Sr2HgSn (space group Cmcm) by r2SCAN+rVV10 => cell volume 502.9 Å³, number of atoms in the cell 16, volume per atom 31.43 Å³
CsLiGa$_{2}$Te$_{2}$Se$_{2}$ (space group P2, no. 3) by r2SCAN+rVV10 => cell volume 263.9 Å³, number of formula units Z 1
Fe$_{3}$CoAs$_{4}$ (space group P2$_{1}$/m, no. 11) by r²SCAN => cell volume (Z = 2) 219.2 Å³
KBaZrNbO6 (space group F-43m) by GGA-PBEsol => cell volume 547.7 Å³, number of atoms in the cell 40
Mg$_{3}$Cu$_{2}$Pb (space group P4/mmm, no. 123) by r2SCAN+SOC => cell volume 112.0 Å³, number of formula units Z 1, volume per atom 18.66 Å³
PtNiSi (space group P6$_{3}$/mmc, no. 194) by PET-OMAD-S (machine-learned potential) => cell volume 74.44 Å³, number of atoms in the cell 6
Pd$_{2}$Pt$_{3}$ (space group R$\bar{3}$m, no. 166) by MACE-MPA-0 (machine-learned potential) => cell volume (hexagonal axes, 15 atoms) 232.7 Å³
Cr$_{6}$NiRh$_{5}$ (space group Immm, no. 71) by r²SCAN => cell volume 319.2 Å³, number of formula units Z 2
Sc6Bi2SbS3 (space group C2/m) by r²SCAN => cell volume (24 atoms) 521.4 Å³
CsAu$_{2}$As (space group I4$_{1}$/amd, no. 141) by r²SCAN => cell volume 633.1 Å³, number of formula units Z 4, volume per atom 39.57 Å³
GaBr$_{2}$I (space group P6$_{3}$/mmc, no. 194) by DFT-LDA (remark: doubtful: it relaxed to a cell whose proportions differ from the given one's by over 8%) => cell volume (8 atoms) 278.6 Å³
zinc metagermanate (ZnGeO$_{3}$) (space group C2/m, no. 12) by rigid-ion Morse (force field) => cell volume 211.2 Å³, number of atoms in the cell 20
Ta$_{2}$Ir$_{5}$RuSi$_{4}$ (space group I4/mmm, no. 139) by rev-vdW-DF2 => cell volume 335.3 Å³, number of formula units Z 2
InAlSb$_{2}$ (space group R3m, no. 160) by DFT-LDA => cell volume (hexagonal axes) 373.6 Å³, number of formula units Z 3
Cr$_{2}$MnAuN (space group Pmm2, no. 25) by r²SCAN => cell volume 65.00 Å³, number of formula units Z 1, volume per atom 13.00 Å³
matlockite-type samarium oxychloride by r²SCAN => cell volume (6 atoms) 107.4 Å³, volume per atom 17.90 Å³
CdHg4STe4 (space group Imm2) by DFT-LDA => cell volume 636.9 Å³, number of atoms in the cell 20
CsCr2NS2 (space group Pmm2) by GGA-PBE => cell volume 115.5 Å³, number of atoms in the cell 6
Tl$_{4}$InBr$_{5}$ (space group I4/m, no. 87) by PET-MAD-S 1.6 (machine-learned potential) => cell volume (20 atoms) 739.0 Å³
Li2CaO2 (space group P-3m1) by r²SCAN => cell volume 52.26 Å³, number of formula units Z 1, volume per atom 10.45 Å³
Sr$_{2}$AuNi$_{2}$ (space group Immm, no. 71) by GGA-PBEsol => cell volume 210.2 Å³, number of formula units Z 2, volume per atom 21.02 Å³
AsAl$_{2}$BN$_{4}$ (space group Cm, no. 8) by PET-MAD-S 1.6+D3(BJ) (machine-learned potential) => cell volume 149.7 Å³, number of formula units Z 2, volume per atom 9.358 Å³
Hf2O3S (space group P21/c) by r²SCAN => cell volume 301.9 Å³, number of atoms in the cell 24
TaW$_{3}$ (space group Ama2, no. 40) by GGA-PBE => cell volume (16 atoms) 270.1 Å³
H (space group Pa-3) by rVV10 (remark: doubtful: two programs disagree under rVV10) => cell volume (8 atoms) 74.75 Å³
MoCoPt$_{2}$ (space group P6$_{3}$/mmc, no. 194) by r²SCAN => cell volume (8 atoms) 120.6 Å³, volume per atom 15.08 Å³
Sc$_{3}$GaO (space group P6$_{3}$/mmc, no. 194) by SOGGA => cell volume 161.3 Å³, number of formula units Z 2, volume per atom 16.13 Å³
AgCu2AsSe4 (space group Pmn21) by GGA-PBEsol => cell volume (16 atoms) 354.5 Å³
Ti$_{2}$NiSi$_{2}$ (space group P4/mbm, no. 127) by PET-OMat-S (machine-learned potential) => cell volume (10 atoms) 139.7 Å³
CaZnOS (space group P63mc) by GGA-PBEsol => cell volume (Z = 2) 135.3 Å³
KCu$_{3}$S$_{2}$ (space group C2/m, no. 12) by HSEsol => cell volume 420.2 Å³, number of formula units Z 4, volume per atom 17.51 Å³
ZrAl$_{2}$Ge (space group I4/mmm, no. 139) by PET-OMAD-S (machine-learned potential) => cell volume (8 atoms) 136.5 Å³